Computed values

formula & space group & functional & result \\
\hline
Pt$_6$Ge$_5$ & P2$_1$/m & r2SCAN & energy above the convex hull 5 meV atom⁻¹; cohesive energy 5.32 eV per atom; density of states at the Fermi energy 0.18 per eV per atom; band-structure Sommerfeld coefficient γ$_{band}$ 4.7 mJ/(mol K²); calculated density 13.97 g/cm^3; energy of formation including the spin-orbit interaction -0.419 eV per atom \\
TaFeIr$_2$ & P4/mmm & r2SCAN & energy above the convex hull 18 meV atom⁻¹; cohesive energy 7.24 eV per atom; density of states at the Fermi energy 0.38 per eV per atom; band-structure Sommerfeld coefficient γ$_{band}$ 3.56 mJ/(mol K²); calculated density 17.89 g/cm^3; energy of formation including the spin-orbit interaction -0.526 eV per atom \\
SrRuAs2 & P4/nmm & r2SCAN & energy above the convex hull 78 meV atom⁻¹; cohesive energy 4.24 eV per atom; density of states at the Fermi energy 0.40 per eV per atom; band-structure Sommerfeld coefficient γ$_{band}$ 3.76 mJ/(mol K²); calculated density 6.29 g/cm^3 \\
La2ScHfP4 & P2/m & r2SCAN & energy above the convex hull 39 meV atom⁻¹; cohesive energy 5.64 eV per atom; density of states at the Fermi energy 0.22 per eV per atom; band-structure Sommerfeld coefficient γ$_{band}$ 4.16 mJ/(mol K²); calculated density 5.76 g/cm^3; energy of formation including the spin-orbit interaction -1.663 eV per atom \\
YPt$_6$Cu$_6$ & Immm & r2SCAN & energy above the convex hull 48 meV atom⁻¹; cohesive energy 5.13 eV per atom; density of states at the Fermi energy 0.32 per eV per atom; band-structure Sommerfeld coefficient γ$_{band}$ 9.8 mJ/(mol K²); calculated density 14.57 g/cm^3; energy of formation including the spin-orbit interaction -0.373 eV per atom \\
MnNi5Rh4 & C2/m & r2SCAN & energy above the convex hull 58 meV atom⁻¹; cohesive energy 4.86 eV per atom; density of states at the Fermi energy 1.09 per eV per atom; band-structure Sommerfeld coefficient γ$_{band}$ 25.7 mJ/(mol K²); calculated density 10.21 g/cm^3 \\
Y2Co2In & C2/c & r2SCAN & energy above the convex hull 104 meV atom⁻¹; cohesive energy 4.26 eV per atom; density of states at the Fermi energy 0.83 per eV per atom; band-structure Sommerfeld coefficient γ$_{band}$ 9.75 mJ/(mol K²); calculated density 6.68 g/cm^3 \\
Mg$_9$InGa$_2$ & P4/mmm & r2SCAN & energy above the convex hull 31 meV atom⁻¹; cohesive energy 2.04 eV per atom; density of states at the Fermi energy 0.39 per eV per atom; band-structure Sommerfeld coefficient γ$_{band}$ 11.2 mJ/(mol K²); calculated density 3.15 g/cm^3 \\
Ba$_3$Ag$_4$Al$_2$ & C2/m & r2SCAN & energy above the convex hull 55 meV atom⁻¹; cohesive energy 2.99 eV per atom; density of states at the Fermi energy 0.51 per eV per atom; band-structure Sommerfeld coefficient γ$_{band}$ 10.89 mJ/(mol K²); calculated density 5.63 g/cm^3 \\
Pd$_5$AuSi & P4/mmm & r2SCAN & energy above the convex hull 0.0 meV atom⁻¹; cohesive energy 4.47 eV per atom; density of states at the Fermi energy 0.34 per eV per atom; band-structure Sommerfeld coefficient γ$_{band}$ 5.60 mJ/(mol K²); calculated density 11.65 g/cm^3; energy of formation including the spin-orbit interaction -0.385 eV per atom \\
La$_3$Co & P6$_3$/mcm & r2SCAN & energy above the convex hull 69 meV atom⁻¹; cohesive energy 4.11 eV per atom; density of states at the Fermi energy 1.18 per eV per atom; band-structure Sommerfeld coefficient γ$_{band}$ 11.16 mJ/(mol K²); calculated density 6.19 g/cm^3 \\
VW14Mo & Cmmm & r2SCAN & energy above the convex hull 0.0 meV atom⁻¹; cohesive energy 7.64 eV per atom; density of states at the Fermi energy 0.35 per eV per atom; band-structure Sommerfeld coefficient γ$_{band}$ 13.3 mJ/(mol K²); calculated density 17.96 g/cm^3; energy of formation including the spin-orbit interaction -0.028 eV per atom \\